| Crystal | Space group | Case | Method | Remark | Result | measured |
|---|---|---|---|---|---|---|
| vanadium bromide VBr2 | #164 | - | r²SCAN+U+rVV10 | - | net magnetic moment 0.00 μB/atom | - |
| sodium neodymium copper sulfide NaNd2CuS4 | #63 | - | r²SCAN shifted to the HSE06 gap | - | refractive index at long wavelengths 2.42; electronic permittivity 5.85; refractive index at 589 nm 2.64; birefringence at long wavelengths 0.133; birefringence at 589 nm 0.161; onset of direct absorption at 1 per μm 2.16 eV | - |
| yttrium scandium boride YScB4 | #191 | - | r²SCAN | - | states at the Fermi level 0.29 per eV per atom | - |
| K6Na14MgTl18 | Pm-3 | - | r²SCAN | - | shear modulus 14.3 GPa; Young's modulus 34.2 GPa; Poisson ratio 0.20; density 5.93 g/cm³; hydrostatic bulk modulus 19.0 GPa; universal anisotropy index 0.01 | - |
| SrAgTeBr | #129 | - | PBEsol+D3(BJ) | without LO-TO splitting | highest zone-center phonon frequency 181 cm-1 | - |
| intermetallic La2PdAl7 | #109 | - | r²SCAN | - | bulk modulus 82 GPa | - |
| GaAlBP3 | #44 | on the lattice of GaAlBAs3 | MACE-MPA-0 (machine-learned potential) | without LO-TO splitting | highest zone-center phonon frequency 488 cm-1 | - |
| intermetallic Hf2Ni3PdAl2 | #115 | - | r²SCAN | - | colour CIELAB (L*) 69; colour CIELAB (a*) -2; colour CIELAB (b*) -2; colour CIELAB (C*) 3 | - |
| C12H13Br2N3Pd | P-1 | - | r²SCAN+rVV10 shifted to the HSE06 gap | - | refractive index at long wavelengths 1.86; electronic permittivity 3.46; refractive index at 589 nm 1.92; birefringence at long wavelengths 0.350; birefringence at 589 nm 0.397; Abbe number 20 | - |
| Ba4Mg4SiGe3 | Pm | - | PBEsol | - | shear modulus (Hill average) 24.31 GPa; Young's modulus (Hill average) 59.92 GPa; highest zone-centre vibration of the computed cell 248.6 cm⁻¹; energy of mixing from BaMgSi and BaMgGe in the Pnma structure 0.12 meV/atom; Poisson's ratio (Hill average) 0.232; longitudinal speed of sound in a polycrystal 3.931 km/s | - |
| Ag2Zr(SeO3)2F2 | #64 | vanadium-on-Zr substitution | r²SCAN with HSE06 band edges | - | unpaired electrons (charge +1) 0.00; unpaired electrons (charge 0) 1; unpaired electrons (charge -1) 2 | - |
| L12 FePd3 | - | +4.5% biaxial strain in the (110) plane, other dimensions held | HSE06 | - | computed band gap 0.00 eV | unstrained FePd3 (Pm-3m): band gap 0 eV (a metal, no gap) |
| Ag3BO3 | #194 | - | r²SCAN+rVV10 | - | computed band gap 0.00 eV | - |
| indium aluminum oxide InAlO3 | #194 | at 600 K | r²SCAN | - | frequency below which heat is carried in 100 nm grains (50%) 138 cm-1; frequency below which heat is carried in 100 nm grains (90%) 374 cm-1 | - |
| Ge2S3Te | - | two-dimensional (2D) nanosheet, -1.6% biaxial strain in its plane | HSE06 | - | density of states within about 0.2 eV of the Fermi level 0.183 states/eV per atom | - |
| intermetallic RuSn2 | #140 | - | r²SCAN | - | resistivity rise at 300 K 0.35 % per K; resistivity at 77 K 3.9 μΩ cm; resistivity of 8nm wire along best of three axes at 300 K 31 μΩ cm; current weighted mean free path at 300 K 6.2 nm; Drude lifetime at 300 K 8.2 fs; electronic thermal conductivity by Wiedemann Franz at 300 K 38 W/(m K) | - |
| hafnium zirconium sulfide HfZr3S8 | #166 | - | HSE06 with spin–orbit coupling | - | undoped conductivity over relaxation time (900 K) 0.00076 ×10¹⁸ per Ω m s | - |
| DyFe2B6 | Immm | - | r²SCAN | - | bulk modulus 216 GPa | - |
| R32 Ni3Se2(10-11) on Fm-3m HoS(100) | - | - | r²SCAN+rVV10 | - | work of separation 1.51 J/m²; shortest distance across 2.36 Å; contact potential 2.31 eV | - |
| intermetallic Zr3TaGa2 | #164 | - | r²SCAN | - | formation energy -0.44 eV/atom | - |
| Zn0.75Cd0.25S0.5Se0.5/GaAs on GaAs(110) | - | - | HSE06 with spin–orbit coupling | this method failed a lab check: barrier for electrons | electron barrier from the first layer into the second 0.137 eV | - |
| AgGaTeS | #9 | - | r²SCAN+rVV10 | - | electrons per atom (filled shells, Ag 4d) 9.9; band centre from the valence band top (filled shells, Ag 4d) -3.57 eV; electrons per atom (filled shells, Ga 4s) 1.1; band centre from the valence band top (filled shells, Ga 4s) -7.67 eV; electrons per atom (filled shells, Ga 4p) 1.8; electrons per atom (filled shells, Te 5s) 1.7 | - |
| sulvanite-type Cu3TaS4 | P-43m | temperature: 300 | Boltzmann equation in the hybrid HSE06 | - | mean lattice thermal conductivity in HSE06 at 300 K 4.8 W/(m K); lattice thermal conductivity in its worst direction at 300 K by the Boltzmann equation in HSE06 4.80 W/(m K); ratio of the best direction's lattice thermal conductivity to the worst's at 300 K by the Boltzmann equation in HSE06 1.00; mean width of the phonons, as a share of their frequency, at 300 K by the Boltzmann equation in HSE06 2.80 %; share of the lattice thermal conductivity that is tunnelling between modes at 300 K by the Boltzmann equation in HSE06 2.05 % | - |
| ζ-Fe2N-type W2C(101)/cubic HfO2(111) | - | - | r²SCAN+rVV10 | this method failed a lab check: work of separation | work of separation 1.95 J/m² | - |